1. La₄FeSn (space group Immm): r2SCAN with spin–orbit coupling magnetocrystalline anisotropy K 0.20 MJ/m³, MAE 0.23 meV per magnetic atom, spin-only magnetisation 0.10 T
2. Rb₂PbSb₂ (space group C2/m): r2SCAN+rVV10 Rb 4p orbital occupancy per atom 6.0, occupied Rb 4p band center relative to the valence band maximum -12.31 eV, Pb 6s orbital occupancy per atom 1.8, occupied Pb 6s band center relative to the valence band maximum -8.45 eV, Pb 6p orbital occupancy per atom 2.4, occupied Pb 6p band center relative to the valence band maximum -2.57 eV
3. MgTe (magnesium telluride) (space group F4̄3m), temperature: 600, bands: hse06, carriers: electrons, doping: 19: r2SCAN's bands fitted to HSE06's (with spin-orbit coupling) bandgap of the input band structure (HSE06 with SOC) 2.99 eV
4. Co (cobalt) (space group Fm3̄m), (3 3 1) surface: DFT-r2SCAN surface energy σ 2.72 J m⁻² [experiment: Co (Fm-3m): mean surface energy 2.282 J/m² (high temperature, near melting point)]
5. CrBr₂F₂ (space group Cmmm): r2SCAN+U+rVV10 electron band mass 0.11 m_e
6. Mg₄Mn₃S₆Se (space group R3m), at the lattice parameters of Mg₄Hg₃S₆Se: DFT-PBEsol largest local spin magnetic moment μ_spin 4.366 μB
7. Cs₃NaMoWO₈ (space group P3m1), (0001)-plane biaxial strain: -1%: HSE06+BSE binding energy E_bind of the lowest momentum-direct exciton 3.006 eV, spectral position of the lowest-energy bright exciton 4.427 eV, BSE refractive index at 589 nm 1.792
8. Zr₃Ga (space group Pm3̄m): DFT-r2SCAN mean atomic volume 20.5 Å3/atom
9. La₂Rh₄Ge₃As (space group P4̄m2): DFT-r2SCAN unscreened plasma energy of the conduction electrons 3.75 eV, lowest bare plasma energy over all polarisations 2.52 eV, first (lowest) plasmon energy 15.33 eV, solar absorptance α_s (opaque) 45 %, visible light transmittance of a 10 nm film 33 %, spectral width of the indefinite-permittivity range 0.00 eV
10. post-perovskite NaIrO₃, iridium-193 Mössbauer spectra: DFT-r2SCAN chemical isomer shift of Ir relative to iridium metal 0.04 mm/s
11. CsLi2Cl3 (space group P-4m2), on the lattice of CsLi2Br3: DFT-r2SCAN C33 16.97 GPa, C44 7.03 GPa, ν_VRH 0.197, aggregate compressional wave velocity V_P 2.844 km/s, polycrystalline transverse sound velocity 1.747 km/s, Debye temperature from elastic constants 184.7 K
12. beta-AgVO3 (space group Cm), interstitial V: DD-RSH-CAM (remark: further charges may be stable) (5+/3+) charge transition level below the CBM 3.47 eV, (2+/1+) charge transition level below the CBM 3.03 eV
13. C15 ZrZn₂: DFT-r2SCAN logarithmic volume derivative of the magnetic moment 0.53, bulk modulus B 113 GPa
14. GaTi₃N₂ (space group P6₃/mmc): DFT-r2SCAN Ti–N nearest-neighbor distance 2.06 angstrom, Ga–Ti nearest-neighbor distance 2.77 angstrom
15. Co₂NiPt (space group Pmma): DFT-r2SCAN net spin moment 1.25 μB/atom
16. Rb₂LiGaF₆ (space group R3̄m): DFT-r2SCAN electron Fröhlich parameter α_e 4.57, polaron binding energy for electrons 213 meV, effective mass of the electron polaron 1.9 m_e, hole Fröhlich coupling constant 17.2, mean longitudinal optical phonon energy 44 meV
17. KMg₂(HPO₄)(PO₄)·15H₂O (space group P1): r2SCAN+rVV10 theoretical minimum direct energy gap 5.32 eV
18. Ca₂Bi₂O₇ (space group P1̄): DFT-PBEsol Debye temperature from elastic constants 236.6 K
19. FrPbI2Br (space group P4/mmm): r2SCAN+rVV10 shifted to the HSE06 gap theoretical offset of the absorption onset above the band gap 0.05 eV, E_onset (direct absorption, α = 10/μm) 2.62 eV, coefficient of direct absorption for 589 nm light 3.0 per μm, theoretical maximum power conversion efficiency of a 0.5 μm thick solar cell from direct absorption 24.2 %
20. Y5Ti3N8 (space group R-3m): DFT-PBEsol (remark: without LO-TO splitting) highest Γ-point phonon frequency 667 1/cm
21. KV₄S₈ (space group P6̄m2), double counting: fixed, bands: pbesol, kelvin: 600: PBEsol+DMFT at 600 K with a fixed double counting, paramagnetic gap in the paramagnetic DMFT spectral function 0.0 eV, ratio of the DMFT effective mass to the band mass 1.59, coefficient of the T-linear electronic heat capacity per formula unit in DMFT 41.6 mJ/(mol K²), largest long-lived local moment of the paramagnet along a single axis from dynamical mean-field theory 0.56 μB, maximum instantaneous local moment along a single axis (DMFT) 1.85 μB
22. Ba₂GeAs₂ (space group P2₁/c), (0 0 1) surface, Ge termination above Ba: r2SCAN+rVV10 azimuthally averaged tensile surface stress 0.3 N/m
23. ScMgZnAl (space group Pmmm): DFT-r2SCAN mean atoms-in-molecules (AIM) charge on Sc 1.34 e, mean atoms-in-molecules (AIM) charge on Mg 1.48 e, mean atoms-in-molecules (AIM) charge on Zn -1.38 e, mean atoms-in-molecules (AIM) charge on Al -1.44 e
24. Ni₃Pd₃In₂Sn₄ (space group Imm2): optB88-vdW density of states N(E) averaged over approximately E_F ± 0.4 eV 0.421 states/eV per atom
25. ZrSe₂S (space group P2₁/m), conduction electrons: r2SCAN with spin–orbit coupling (remark: The undoped crystal's own electrons and holes change the coefficient by 10 μV/K or more up to 10¹⁹ per cm³ at 900 K, and the second set's often at heavier doping and lower temperature too. Those values hang on the gap, and on giving electrons and holes the same relaxation time. r2SCAN usually makes a gap too narrow. HSE06 gives these bands a gap of 1.25 eV) maximum S²σ/τ at room temperature 22 ×10¹⁰ W/(m K² s), maximum S²σ/τ at 600 K 74 ×10¹⁰ W/(m K² s), maximum S²σ/τ at 900 K 130 ×10¹⁰ W/(m K² s)
26. Ta₅Mo₄Ni (space group P4/mmm): DFT-r2SCAN D(E_F) 0.67 per eV per atom
27. Ca₂Ru₂O₇ (space group Ima2): DFT-r2SCAN vibrational free energy at 50 K 64 meV atom⁻¹, vibrational free energy at 100 K 63 meV atom⁻¹, vibrational free energy at 200 K 54 meV atom⁻¹, vibrational free energy at 298 K 37 meV atom⁻¹, vibrational free energy at 600 K -50 meV atom⁻¹, vibrational free energy at 1000 K -222 meV atom⁻¹
28. ZrTi₃N₂ (space group Amm2), (0 1 0) surface, 10.4 Å thick film: MS1 work function 3.55 eV
29. LiNpO₂(PO₄) (space group P1̄): r2SCAN+U convex hull distance ΔE_hull 0.0 meV atom⁻¹, mass per unit volume 5.13 g/cc
30. Co₅IrGa₆ (space group Cmmm): DFT-r2SCAN net spin moment 0.02 μB/atom
31. Ca2CuAu3Ga4 (space group P-4m2): DFT-r2SCAN Ga 4p orbital occupancy per atom 2.6, normalized first moment of the occupied Ga 4p projected density of states about E_F -3.10 eV
32. InHfSbO₆ (space group P3̄1c): DFT-r2SCAN mean on-site interatomic force constant (IFC) for In 198 N/m, mean on-site interatomic force constant (IFC) for Hf 371 N/m, mean on-site interatomic force constant (IFC) for Sb 587 N/m, mean on-site interatomic force constant (IFC) for O 222 N/m